Compound; Space group; Method; Bulk modulus K [GPa]
Ba4Ir; Cmmm; r²SCAN+rVV10; 11
V3Ru5; Cmmm; r²SCAN; 282
Sc(BF4)3; P6_3/m; r²SCAN; 32
SrMg5Pd2; Immm; r²SCAN; 46